{"formula": "Ru2Ba5O10", "sg": "C2221", "case": "temperature: 300 K", "xc": "DFT (r2SCAN)", "median phonon mean free path for heat conduction [nm]": 12, "median v_g of heat-carrying phonons [km s⁻¹]": 2.1, "median relaxation time τ of the heat carriers [ps]": 5.3}
{"formula": "liberite (lithium beryllium silicate)", "xc": "G0W0 from r²SCAN", "minimum vertical band gap from one-shot GW with spin-orbit coupling [eV]": 10.14, "theoretical energy of the minimum direct gap above E_g in G₀W₀ with SO coupling [eV]": 0.30}
{"formula": "AgLaBaTe2S", "sg": "Cmcm", "xc": "r²SCAN+rVV10", "La a-axis RMS displacement at 298 K [angstrom]": 0.085, "root-mean-square displacement of lanthanum atoms along b at 298 K [angstrom]": 0.100, "root mean square atomic displacement (La, ∥ c, 298 K) [angstrom]": 0.090, "Te a-axis RMS displacement at 298 K [angstrom]": 0.101, "root-mean-square displacement of tellurium atoms along b at 298 K [angstrom]": 0.097, "root mean square atomic displacement (Te, ∥ c, 298 K) [angstrom]": 0.102}
{"formula": "MoS0.75Se1.25", "sg": "P63/mmc", "case": "chemically disordered alloy", "xc": "hybrid DFT (HSE06)", "theoretical band-gap energy (incl. SOC) [eV]": 1.42, "theoretical minimum direct energy gap [eV]": 1.90, "theoretical band gap bowing parameter [eV]": 0.00}
{"formula": "Pd5Fe2", "sg": "C2/c", "xc": "DFT (r2SCAN)", "max. atomic moment [Bohr magnetons]": 3.48, "saturation magnetization [T]": 0.96, "magnitude of the spin polarization at the Fermi level [%]": 66, "E(lowest non-FM order) − E(FM) [meV per magnetic atom]": 47}
{"formula": "NbC (100)/RbSmSe2 (10-14)", "xc": "r²SCAN+rVV10", "shortest interatomic distance across the interface [angstrom]": 2.88, "dipole potential step across the interface [eV]": 0.457}
{"formula": "Al3Rh3PtCo", "sg": "P4mm", "xc": "DFT (LDA)", "volume [Å³ per atom]": 12.7}
{"formula": "C24H22Na2O12P4", "sg": "P-1", "xc": "r²SCAN+rVV10", "valence-band separation E_v1 − E_v2 [eV]": 0.18}
{"formula": "In2Pd", "sg": "I4/mcm", "xc": "TM", "heat of formation [eV atom⁻¹]": -0.43}
{"formula": "Bi2MgBa2", "sg": "Cmc21", "xc": "r²SCAN+rVV10", "average Ba vibrational frequency ω_av [1/cm]": 78, "average Mg vibrational frequency ω_av [1/cm]": 189, "average Bi vibrational frequency ω_av [1/cm]": 69}
{"formula": "thorium nitride iodide", "sg": "P4/nmm", "case": "native thorium interstitial", "xc": "r²SCAN+rVV10 with HSE06 band edges", "E_ZPL (electron capture, initial charge +3) [eV]": 1.87, "relaxation energy E_rel (electron capture, initial charge +3) [eV]": 0.44, "mean phonon energy E_ph for capture of an electron by the +3 charge state [meV]": 20, "classical barrier for nonradiative electron capture in the +3 charge state [eV]": 1.15, "luminescence peak if a centre of charge +3 captures an electron radiatively [eV]": 1.43, "free-to-bound emission linewidth at room temperature (electron capture in charge state +3) [eV]": 0.37}
{"formula": "SnHgS2", "sg": "R3m", "xc": "DFT-PBEsol", "remark": "doubtful", "⟨ε_∞⟩": 12.20, "long-wavelength refractive index n_∞ averaged over polarisation directions": 3.493}